Simulation summary

When CsZnBi [P6_3/mmc] is calculated with r2SCAN+rVV10, the formation energy from the elements is -0.38 eV/atom.